With r2SCAN, we obtain for Tm4Ir7Ge6 (#229) (remark: 4f levels left out) an energy above the hull (EAH) of 0.0 meV per atom, a density of states at the Fermi level of 0.29 per eV per atom, a γ_band of 11.7 mJ/(mol K²), a density of 14.33 g/cc and a spin-orbit-corrected formation energy per atom of -0.978 eV atom⁻¹. With r2SCAN+rVV10, we obtain for CaLaRh (#156) an energy above the hull (EAH) of 108 meV per atom, an energy of cohesion of 4.50 eV atom⁻¹, a density of states at the Fermi level of 0.31 per eV per atom, a γ_band of 2.19 mJ/(mol K²) and a density of 4.91 g/cc. With r2SCAN, we obtain for HfWAl6 (#123) an energy above the hull (EAH) of 22 meV per atom, an energy of cohesion of 4.78 eV atom⁻¹, a density of states at the Fermi level of 0.32 per eV per atom, a γ_band of 6.00 mJ/(mol K²), a density of 6.89 g/cc and a spin-orbit-corrected formation energy per atom of -0.289 eV atom⁻¹. Calculations on Sr2HfNbO6 (Fm-3m) with r2SCAN yield an energy above the hull (EAH) of 57 meV per atom, an energy of cohesion of 6.66 eV atom⁻¹, a density of states at the Fermi level of 0.23 per eV per atom, a γ_band of 5.5 mJ/(mol K²), a density of 6.65 g/cc and a spin-orbit-corrected formation energy per atom of -3.316 eV atom⁻¹. Calculations on Zr2ZnC (#63) with r2SCAN yield an energy above the hull (EAH) of 11 meV per atom, an energy of cohesion of 5.80 eV atom⁻¹, a density of states at the Fermi level of 0.37 per eV per atom, a γ_band of 3.52 mJ/(mol K²) and a density of 6.60 g/cc. Calculations on LuCoSn (#62) with r2SCAN yield an energy above the hull (EAH) of 5 meV per atom, an energy of cohesion of 4.55 eV atom⁻¹, a density of states at the Fermi level of 0.57 per eV per atom, a γ_band of 4.02 mJ/(mol K²), a density of 9.84 g/cc and a spin-orbit-corrected formation energy per atom of -0.450 eV atom⁻¹. With r2SCAN, we obtain for Ni2SnBi (#59) an energy above the hull (EAH) of 42 meV per atom, an energy of cohesion of 3.81 eV atom⁻¹, a density of states at the Fermi level of 0.56 per eV per atom, a γ_band of 5.28 mJ/(mol K²), a density of 10.25 g/cc and a spin-orbit-corrected formation energy per atom of -0.060 eV atom⁻¹. Calculations on CaRh4Ge2 (#136) with r2SCAN yield an energy above the hull (EAH) of 49 meV per atom, an energy of cohesion of 5.14 eV atom⁻¹, a density of states at the Fermi level of 0.62 per eV per atom, a γ_band of 10.22 mJ/(mol K²) and a density of 8.72 g/cc. With r2SCAN+rVV10, we obtain for La3SbN (P63/mmc) an energy above the hull (EAH) of 20 meV per atom, an energy of cohesion of 5.33 eV atom⁻¹, a density of states at the Fermi level of 0.60 per eV per atom, a γ_band of 7.05 mJ/(mol K²), a density of 7.13 g/cc and a spin-orbit-corrected formation energy per atom of -1.279 eV atom⁻¹. With r2SCAN, we obtain for Pt4CuGa (#12) an energy above the hull (EAH) of 30 meV per atom, an energy of cohesion of 5.26 eV atom⁻¹, a density of states at the Fermi level of 0.44 per eV per atom, a γ_band of 6.24 mJ/(mol K²), a density of 17.59 g/cc and a spin-orbit-corrected formation energy per atom of -0.327 eV atom⁻¹. With r2SCAN, we obtain for La2CrPt3As4 (#115) an energy above the hull (EAH) of 103 meV per atom, an energy of cohesion of 4.97 eV atom⁻¹, a density of states at the Fermi level of 0.32 per eV per atom, a γ_band of 7.6 mJ/(mol K²), a density of 10.15 g/cc and a spin-orbit-corrected formation energy per atom of -0.969 eV atom⁻¹. Calculations on YNiAl11 (#12) with r2SCAN yield an energy above the hull (EAH) of 83 meV per atom, an energy of cohesion of 3.91 eV atom⁻¹, a density of states at the Fermi level of 0.45 per eV per atom, a γ_band of 13.7 mJ/(mol K²) and a density of 3.45 g/cc. Calculations on Mn5GaSe8 (#216) with r2SCAN yield an energy above the hull (EAH) of 32 meV per atom, an energy of cohesion of 3.59 eV atom⁻¹, a density of states at the Fermi level of 0.32 per eV per atom, a γ_band of 10.5 mJ/(mol K²) and a density of 5.23 g/cc. With r2SCAN, we obtain for Ag2Zn7 (Cmcm) an energy above the hull (EAH) of 0.0 meV per atom, an energy of cohesion of 1.82 eV atom⁻¹, a density of states at the Fermi level of 0.19 per eV per atom, a γ_band of 3.96 mJ/(mol K²) and a density of 8.45 g/cc. Calculations on LaHfBi3 (#57) with r2SCAN+rVV10 yield an energy above the hull (EAH) of 23 meV per atom, an energy of cohesion of 4.37 eV atom⁻¹, a density of states at the Fermi level of 0.40 per eV per atom, a γ_band of 4.70 mJ/(mol K²), a density of 10.42 g/cc and a spin-orbit-corrected formation energy per atom of -0.649 eV atom⁻¹. With r2SCAN+rVV10, we obtain for Y6Te3Se2 (#166) an energy above the hull (EAH) of 75 meV per atom, an energy of cohesion of 5.11 eV atom⁻¹, a density of states at the Fermi level of 0.42 per eV per atom, a γ_band of 10.9 mJ/(mol K²), a density of 5.82 g/cc and a spin-orbit-corrected formation energy per atom of -1.557 eV atom⁻¹.